Computed values

We ran PBEsol+DMFT on anti-CdI2-type dititanium oxide (Ti2O) (P-3m1) and found that its electronic heat capacity coefficient γ is 3.030 mJ/(mol K²).
We ran r²SCAN on CaIrGa3Al (Pmma) and found that its energy above hull is 59 meV/atom, its cohesive energy is 4.17 eV/atom, its states at Fermi level is 0.21 per eV per atom, its unenhanced Sommerfeld coefficient is 3.00 mJ/(mol K²), its density is 7.13 g/cm³ and its formation energy with spin-orbit coupling is -0.606 eV/atom.
When GaPSe4 (I-4) is calculated with r2SCAN+rVV10, the vibrational entropy (50 K) is 33.0 J/(mol K), the vibrational entropy (100 K) is 82.8 J/(mol K), the vibrational entropy (200 K) is 159.0 J/(mol K), the vibrational entropy (298 K) is 211.2 J/(mol K), the vibrational entropy (600 K) is 310.8 J/(mol K) and the vibrational entropy (1000 K) is 386.4 J/(mol K).
When Mn₃CrHf₂ (R-3m) ((10-10) biaxial strain, ε = +1.2%) is calculated with PBEsol+DMFT, the electronic heat capacity coefficient γ is 37.146 mJ/(mol K²).
When RuGaBiO₆ (P4₂nm) is calculated with r²SCAN, the isochoric heat capacity (50 K) is 22.5 J/(mol K), the isochoric heat capacity (100 K) is 66.6 J/(mol K), the isochoric heat capacity (200 K) is 134.1 J/(mol K), the isochoric heat capacity (298 K) is 171.0 J/(mol K), the isochoric heat capacity (600 K) is 207.9 J/(mol K) and the isochoric heat capacity (1000 K) is 218.7 J/(mol K).
When Ga₂MgTeSe₃ (P1) is calculated with r2SCAN+rVV10, the vibrational entropy (50 K) is 37.1 J/(mol K), the vibrational entropy (100 K) is 96.6 J/(mol K), the vibrational entropy (200 K) is 189.7 J/(mol K), the vibrational entropy (298 K) is 253.4 J/(mol K), the vibrational entropy (600 K) is 371.7 J/(mol K) and the vibrational entropy (1000 K) is 459.9 J/(mol K).
When Zn₂Ba (C2/c) is calculated with r²SCAN, the isochoric heat capacity (50 K) is 44.4 J/(mol K), the isochoric heat capacity (100 K) is 64.5 J/(mol K), the isochoric heat capacity (200 K) is 72.0 J/(mol K), the isochoric heat capacity (298 K) is 73.5 J/(mol K), the isochoric heat capacity (600 K) is 74.4 J/(mol K) and the isochoric heat capacity (1000 K) is 74.7 J/(mol K).
When L12 Ir₃Ti (Pm-3m) is calculated with PBEsol+DMFT, the electronic heat capacity coefficient γ is 6.964 mJ/(mol K²).